Simulation summary

Task: estimate the HSE06 result for Au2 Co1 Ru1 (I-4m2, no. 119) (lattice fixed to that of RuRhAu2) (remark: without LO-TO splitting).
Answer: ω_max(Γ) 188 cm^-1

Task: estimate the r²SCAN result for Ag1 Mg1 Sn2 Sr1 (I-4m2, no. 119) (+3% strain along [001], no Poisson relaxation) (remark: without LO-TO splitting).
Answer: ω_max(Γ) 223 cm^-1

Q: What does r²SCAN give for Fe3 Ge2 (R-3m, no. 166) (remark: without LO-TO splitting)?
A: The ω_max(Γ) is 316 cm^-1.

Task: estimate the HSE06 result for Ag2Ni3Zn (P4/mmm) (remark: doubtful: it relaxed to a cell whose proportions differ from the given one's by over 8%; without LO-TO splitting).
Answer: ω_max(Γ) 234 cm^-1

Q: What does r²SCAN give for Ca3 Ge1 N3 (R-3, no. 148) (remark: without LO-TO splitting)?
A: The ω_max(Γ) is 653 cm^-1.

Task: estimate the r²SCAN result for Ga2 Mg2 N4 Sr1 (P4/m, no. 83) (remark: without LO-TO splitting).
Answer: ω_max(Γ) 749 cm^-1

Task: estimate the r²SCAN result for Ge1 Na1 O5 Ta1 (C2/c, no. 15) (remark: without LO-TO splitting).
Answer: ω_max(Γ) 958 cm^-1

Task: estimate the r2SCAN+rVV10 result for Ag2 Ge1 Hg1 S2 Se2 (Fmm2, no. 42) (remark: has imaginary modes; without LO-TO splitting).
Answer: ω_max(Γ) 354 cm^-1

Task: estimate the GGA-PBEsol result for Na1 O4 U1 (R-3m, no. 166) (+3.6% (0001) biaxial strain, out-of-plane dimension fixed) (remark: without LO-TO splitting).
Answer: ω_max(Γ) 750 cm^-1

Task: estimate the PET-OMat-S (machine-learned potential) result for RbMnVBr6 (P312) (remark: without LO-TO splitting).
Answer: ω_max(Γ) 245 cm^-1

Q: What does r2SCAN+U give for HoCrO3 (Pnma) (remark: without LO-TO splitting)?
A: The ω_max(Γ) is 707 cm^-1.

Task: estimate the r2SCAN+U result for Ge2 Mg1 Mn1 O6 (C2/c, no. 15) (remark: without LO-TO splitting).
Answer: ω_max(Γ) 845 cm^-1

Q: What does r2SCAN+D3(BJ) give for barium aluminum tantalate (Ba2AlTaO6) (Fm-3m, no. 225) (remark: without LO-TO splitting)?
A: The ω_max(Γ) is 791 cm^-1.

Q: What does r²SCAN give for Au2CuSn (Fm-3m) (remark: without LO-TO splitting)?
A: The ω_max(Γ) is 119 cm^-1.

Q: What does r²SCAN give for Ba2 C6 Ca1 N6 O6 (R-3, no. 148) (remark: without LO-TO splitting)?
A: The ω_max(Γ) is 1562 cm^-1.

Q: What does r²SCAN give for Ag1 Cs2 I1 (P4/mmm, no. 123) (remark: without LO-TO splitting)?
A: The ω_max(Γ) is 65 cm^-1.

Q: What does r²SCAN give for Al3 As2 In1 P2 (P3m1, no. 156) (remark: without LO-TO splitting)?
A: The ω_max(Γ) is 439 cm^-1.

Task: estimate the r²SCAN result for Br1 Cl1 Cu1 Li4 N1 (Imm2, no. 44) (under biaxial strain of +0.5% in the (010) plane) (remark: without LO-TO splitting).
Answer: ω_max(Γ) 743 cm^-1

Q: What does r²SCAN give for Cd2 Mg2 S1 Te3 (Cm, no. 8) (at p = 1 GPa) (remark: without LO-TO splitting)?
A: The ω_max(Γ) is 299 cm^-1.

Q: What does LDA give for Bi2 Ga1 In1 (I-42d, no. 122) (remark: without LO-TO splitting)?
A: The ω_max(Γ) is 184 cm^-1.

Q: What does MACE-MPA-0 (machine-learned potential) give for Cd5 Hg3 Se4 Te4 (R3m, no. 160) (remark: without LO-TO splitting)?
A: The ω_max(Γ) is 171 cm^-1.

Task: estimate the MACE-MPA-0 (machine-learned potential) result for Fe2 P2 U1 (P4/nmm, no. 129) (under biaxial strain of +1% in the (001) plane) (remark: without LO-TO splitting).
Answer: ω_max(Γ) 361 cm^-1

Task: estimate the r²SCAN result for Ga2AlB2P5 (R3m) (on the lattice of Ga2AlB2As5) (remark: without LO-TO splitting).
Answer: ω_max(Γ) 688 cm^-1

Task: estimate the r²SCAN result for D022 VAl3 (I4/mmm) (+1% biaxial strain in the (110) plane, other dimensions held) (remark: without LO-TO splitting).
Answer: ω_max(Γ) 401 cm^-1